BiRb2KF6 (space group R3) / vdW-DF-cx (remark: doubtful: the cell and its end members may not have kept one structure) / formation energy referenced to the R3 phases of Rb3BiF6 and K3BiF6: 4.359 meV atom⁻¹